Computed values

| compound | symmetry | method | result |
|---|---|---|---|
| MgCd<sub>2</sub>ZnO<sub>4</sub> | Cm | r²SCAN | cell volume 221.3 Å³; number of formula units Z 2 |
| Ca<sub>2</sub>Pd<sub>2</sub>Ru<sub>2</sub>Si<sub>3</sub>Ge | C2 | r²SCAN | unit cell volume 343.9 Å³; number of formula units Z 2; volume per atom 17.20 Å³ |
| SiGe | P6<sub>3</sub>/mmc | LDA | volume of the conventional unit cell 68.96 Å³; number of formula units Z 2 |
| Pt<sub>2</sub>CuAl | Cmmm | optPBE-vdW | conventional cell volume 114.8 Å³; number of atoms in the cell 8 |